{"compound": "NaLiZn3O4 (sodium lithium zinc oxide)", "space_group": "#8", "method": "r2SCAN", "bulk-to-shear modulus ratio": 2.33, "longitudinal elastic wave velocity (vl) [km/s]": 5.62, "shear wave velocity [km/s]": 2.94, "average elastic wave velocity vm [km/s]": 3.28, "Debye temperature (ΘD) [K]": 435, "minimal lattice thermal conductivity (k_min) [W/m·K]": 1.3}
{"compound": "intermetallic Zr4TiRu5", "space_group": "#123", "method": "r2SCAN", "remark": "metallic, and in good metals electrons carry most of the heat", "bulk-to-shear modulus ratio": 2.19, "longitudinal elastic wave velocity (vl) [km/s]": 5.91, "shear wave velocity [km/s]": 3.15, "average elastic wave velocity vm [km/s]": 3.52, "Debye temperature (ΘD) [K]": 410, "minimal lattice thermal conductivity (k_min) [W/m·K]": 1.0}
{"compound": "intermetallic YScRu4", "space_group": "#216", "method": "r2SCAN", "remark": "metallic, and in good metals electrons carry most of the heat", "bulk-to-shear modulus ratio": 5.79, "longitudinal elastic wave velocity (vl) [km/s]": 5.03, "shear wave velocity [km/s]": 1.88, "average elastic wave velocity vm [km/s]": 2.14, "Debye temperature (ΘD) [K]": 248, "minimal lattice thermal conductivity (k_min) [W/m·K]": 0.74}
{"compound": "AgVP2O7", "space_group": "#14", "method": "r2SCAN+U", "bulk-to-shear modulus ratio": 2.10, "longitudinal elastic wave velocity (vl) [km/s]": 6.09, "shear wave velocity [km/s]": 3.28, "average elastic wave velocity vm [km/s]": 3.67, "Debye temperature (ΘD) [K]": 477, "minimal lattice thermal conductivity (k_min) [W/m·K]": 1.3}
{"compound": "CaCrFeP2", "space_group": "I-4m2", "method": "r2SCAN", "remark": "metallic, and in good metals electrons carry most of the heat", "bulk-to-shear modulus ratio": 1.28, "longitudinal elastic wave velocity (vl) [km/s]": 5.36, "shear wave velocity [km/s]": 3.32, "average elastic wave velocity vm [km/s]": 3.66, "Debye temperature (ΘD) [K]": 428, "minimal lattice thermal conductivity (k_min) [W/m·K]": 1.0}
{"compound": "barium magnesium orthosilicate", "space_group": "#173", "method": "r2SCAN", "bulk-to-shear modulus ratio": 2.19, "longitudinal elastic wave velocity (vl) [km/s]": 5.60, "shear wave velocity [km/s]": 2.98, "average elastic wave velocity vm [km/s]": 3.33, "Debye temperature (ΘD) [K]": 402, "minimal lattice thermal conductivity (k_min) [W/m·K]": 1.1}
{"compound": "intermetallic Ca3MgAl8", "space_group": "#160", "method": "r2SCAN", "remark": "metallic, and in good metals electrons carry most of the heat", "bulk-to-shear modulus ratio": 1.68, "longitudinal elastic wave velocity (vl) [km/s]": 6.77, "shear wave velocity [km/s]": 3.90, "average elastic wave velocity vm [km/s]": 4.33, "Debye temperature (ΘD) [K]": 470, "minimal lattice thermal conductivity (k_min) [W/m·K]": 1.1}
{"compound": "intermetallic Ti5VMn6", "space_group": "#71", "method": "r2SCAN", "remark": "metallic, and in good metals electrons carry most of the heat", "bulk-to-shear modulus ratio": 1.14, "longitudinal elastic wave velocity (vl) [km/s]": 4.82, "shear wave velocity [km/s]": 3.07, "average elastic wave velocity vm [km/s]": 3.37, "Debye temperature (ΘD) [K]": 419, "minimal lattice thermal conductivity (k_min) [W/m·K]": 1.1}
{"compound": "intermetallic LaY2In2", "space_group": "#127", "method": "r2SCAN", "remark": "metallic, and in good metals electrons carry most of the heat", "bulk-to-shear modulus ratio": 1.84, "longitudinal elastic wave velocity (vl) [km/s]": 3.85, "shear wave velocity [km/s]": 2.16, "average elastic wave velocity vm [km/s]": 2.41, "Debye temperature (ΘD) [K]": 231, "minimal lattice thermal conductivity (k_min) [W/m·K]": 0.47}
{"compound": "intermetallic BaAgAuZn", "space_group": "#160", "method": "r2SCAN", "remark": "metallic, and in good metals electrons carry most of the heat", "bulk-to-shear modulus ratio": 2.48, "longitudinal elastic wave velocity (vl) [km/s]": 3.06, "shear wave velocity [km/s]": 1.56, "average elastic wave velocity vm [km/s]": 1.75, "Debye temperature (ΘD) [K]": 176, "minimal lattice thermal conductivity (k_min) [W/m·K]": 0.39}
{"compound": "Sr2IrCu3Ga4", "space_group": "P-4m2", "method": "r2SCAN", "remark": "metallic, and in good metals electrons carry most of the heat", "bulk-to-shear modulus ratio": 2.53, "longitudinal elastic wave velocity (vl) [km/s]": 3.94, "shear wave velocity [km/s]": 2.01, "average elastic wave velocity vm [km/s]": 2.25, "Debye temperature (ΘD) [K]": 252, "minimal lattice thermal conductivity (k_min) [W/m·K]": 0.63}
{"compound": "La2MnNiGe4", "space_group": "Amm2", "method": "r2SCAN", "remark": "metallic, and in good metals electrons carry most of the heat", "bulk-to-shear modulus ratio": 2.15, "longitudinal elastic wave velocity (vl) [km/s]": 4.46, "shear wave velocity [km/s]": 2.39, "average elastic wave velocity vm [km/s]": 2.67, "Debye temperature (ΘD) [K]": 291, "minimal lattice thermal conductivity (k_min) [W/m·K]": 0.69}
{"compound": "GeVMoO6", "space_group": "#7", "method": "r2SCAN+U", "bulk-to-shear modulus ratio": 1.99, "longitudinal elastic wave velocity (vl) [km/s]": 8.45, "shear wave velocity [km/s]": 4.64, "average elastic wave velocity vm [km/s]": 5.17, "Debye temperature (ΘD) [K]": 709, "minimal lattice thermal conductivity (k_min) [W/m·K]": 2.1}
{"compound": "intermetallic SrCa5Zn6", "space_group": "#65", "method": "r2SCAN", "remark": "metallic, and in good metals electrons carry most of the heat", "bulk-to-shear modulus ratio": 1.50, "longitudinal elastic wave velocity (vl) [km/s]": 4.20, "shear wave velocity [km/s]": 2.50, "average elastic wave velocity vm [km/s]": 2.76, "Debye temperature (ΘD) [K]": 281, "minimal lattice thermal conductivity (k_min) [W/m·K]": 0.59}
{"compound": "YScMg2", "space_group": "P4/mmm", "method": "r2SCAN", "remark": "metallic, and in good metals electrons carry most of the heat", "bulk-to-shear modulus ratio": 2.16, "longitudinal elastic wave velocity (vl) [km/s]": 5.13, "shear wave velocity [km/s]": 2.74, "average elastic wave velocity vm [km/s]": 3.06, "Debye temperature (ΘD) [K]": 310, "minimal lattice thermal conductivity (k_min) [W/m·K]": 0.68}
{"compound": "Ba5Hf2N6 (barium hafnium nitride)", "space_group": "#2", "method": "r2SCAN", "bulk-to-shear modulus ratio": 2.22, "longitudinal elastic wave velocity (vl) [km/s]": 3.86, "shear wave velocity [km/s]": 2.05, "average elastic wave velocity vm [km/s]": 2.29, "Debye temperature (ΘD) [K]": 245, "minimal lattice thermal conductivity (k_min) [W/m·K]": 0.57}